Calculated properties

With DFT (r2SCAN), we obtain for trigonal HfTaNb2P3S in P3m1 a total magnetic moment of 0.00 μB/formula unit. With DFT (r2SCAN), we obtain for orthorhombic LiGaTeS in Pna21 a net magnetic moment of 0.00 μB/formula unit. With DFT (r2SCAN), we obtain for HfCo6Sn in P4/mmm (remark: another spin order may be lower) a total spin moment per formula unit of 8.26 μB. Calculations on Cs2NaMnBr6 in I4/mmm with r2SCAN+U+rVV10 yield a M_tot per f.u. of 4.0 Bohr magnetons. Calculations on orthorhombic Sc2S3 in Pnma with DFT (r2SCAN) yield a magnetic moment of 0.00 μB per formula unit. With DFT (PBEsol), we obtain for tetragonal TiVO4 in I-4m2 a magnetic moment per formula unit of 0.95 μB. Calculations on Eu2FeVO6 in P21/c with r2SCAN+U yield a net moment of 9.0 μB/formula unit. With DFT (r2SCAN), we obtain for PaRh6GaAs3 in P-6m2 a total spin moment per formula unit of 0.00 μB. With DFT (r2SCAN), we obtain for tetragonal LiSrN in P42/mmc a total magnetic moment per formula unit of 0.00 μB. Calculations on cubic TaTiMn4 in F-43m with DFT (LDA) yield a net magnetic moment of 0.00 μB/formula unit. With DFT (r2SCAN), we obtain for tetragonal RuBe3 in I4/mmm a magnetic moment per formula unit of 0.00 μB. Calculations on SrMnGe in P4/nmm with DFT (r2SCAN) yield a total magnetic moment per formula unit of 0.00 μB. Calculations on orthorhombic CsSnBr3 with HSEsol yield a total magnetic moment of 0.00 μB per formula unit. With DFT (r2SCAN), we obtain for tetragonal Ti2CoCu in P4/mmm a total spin moment of 0.0 μB per formula unit. Calculations on orthorhombic Cs2NaAlAs2 in Ibam with r2SCAN+rVV10 yield a magnetic moment per formula unit of 0.00 μB. With DFT (r2SCAN), we obtain for Ni8CuB2 in C2/m a total spin moment of 0.79 μB/formula unit.